Calculated properties

Formula; Symmetry; Method; Remark; Result
HfNb2MoAs4; Pmm2; r2SCAN; -; "unit-cell volume 141.4 Å³; number of atoms in the cell 8"
ZrAl2Si; I4/mmm; HISS+SOC; -; "cell volume (Z = 2) 131.9 Å³; volume per atom 16.48 Å³"
spinel ZnCr2Se4; -; SevenNet-l3i5 (machine-learned potential); -; unit-cell volume (Z = 8) 1192 Å³
MnFe4Pt3Co4; Pmmm; r2SCAN; -; "cell volume V (Z = 1) 154.4 Å³; volume per atom 12.86 Å³"
Mo3ReS8; Pmm2; r2SCAN+rVV10; -; volume of the unit cell (12 atoms) 215.8 Å³
Ta2NbVN4; P4mm; MACE-MPA-0 (machine-learned potential); not the ground state; volume of the unit cell (8 atoms) 83.40 Å³
titanium(IV) nitride; R-3m; PET-OMat-S (machine-learned potential); -; "unit cell volume (hexagonal axes) 211.7 Å³; number of formula units Z 3"
K4CuNp3O12; I4/mmm; r2SCAN; -; "conventional cell volume 590.4 Å³; number of atoms in the cell 40"
Mg3Cd3(BO3)4; R3; r2SCANh; -; "volume of the conventional unit cell (hexagonal axes) 757.0 Å³; number of formula units Z 3"
Mg3ZnO4; Pm-3m; PBE; -; "cell volume 79.51 Å³; number of formula units Z 1"
TbCo9Si2; I4_1/amd; r2SCAN; -; volume of the unit cell (48 atoms) 586.1 Å³
HfOs; Pm-3m; r2SCAN; -; "unit-cell volume (2 atoms) 34.14 Å³; volume per atom 17.07 Å³"
ScMgIn; P6_3/mmc; r2SCAN; -; "unit cell volume (6 atoms) 132.4 Å³; volume per atom 22.06 Å³"
Lu3C2; P-3m1; r2SCAN; -; "unit-cell volume 94.83 Å³; number of atoms in the cell 5"
Cd2Si; Fm-3m; r2SCAN+D3(BJ); -; cell volume (Z = 4) 258.6 Å³
body-centered cubic vanadium; -; BLYP; -; unit cell volume (2 atoms) 28.02 Å³
La3Sc2In2N7; I4/mmm; PBEsol; -; volume of the conventional unit cell (Z = 2) 415.3 Å³
YAlF6; Fm-3m; r2SCAN; -; "cell volume 502.4 Å³; number of formula units Z 4"
ZrTi6N7; C2/m; PET-OMAD-S (machine-learned potential); -; volume of the unit cell (Z = 2) 270.5 Å³
MgCuO2; Cm; MACE-MPA-0 (machine-learned potential); -; unit-cell volume (16 atoms) 191.9 Å³
PbV3Ge4; Amm2; SevenNet-0 (machine-learned potential); doubtful: it relaxed to a cell whose proportions differ from the given one's by over 8%; conventional cell volume (Z = 2) 273.3 Å³
Zn4Al3; P6_3/m; r2SCAN; -; "unit cell volume 213.6 Å³; number of formula units Z 2; volume per atom 15.26 Å³"
Sc5O6; C2/m; r2SCAN; -; "unit-cell volume 254.5 Å³; number of atoms in the cell 22; volume per atom 11.57 Å³"
C15 Laves phase TaV2; -; SOGGA; -; "unit cell volume 349.4 Å³; number of formula units Z 8"